Simulation summary

- Li4Sc3NpTe8 in R-3m: r2SCAN+rVV10 magnetisation 0.11 T
- Rb4Cu3Br10 in I4/mmm: r2SCAN+rVV10 magnetisation 0.011 T, spin polarisation at Fermi level -18 %
- Cs3K2NpF9 in P-3m1: r2SCAN+U magnetisation 0.10 T
- PuCoGeH2 in Cmcm: DFT (r2SCAN) magnetisation 1.19 T, spin polarisation at Fermi level 30 %
- LiReF6 in R-3: DFT (r2SCAN) magnetisation 0.23 T
- VNi2Cu in P4/mmm: DFT (r2SCAN) magnetisation 0.049 T, spin polarisation at Fermi level -18 %
- NaPtF6 in R-3: DFT (r2SCAN) magnetisation 0.10 T, spin polarisation at Fermi level -100 %
- Ba7PS5 in Cmcm: r2SCAN+rVV10 magnetisation 0.024 T, spin polarisation at Fermi level 46 %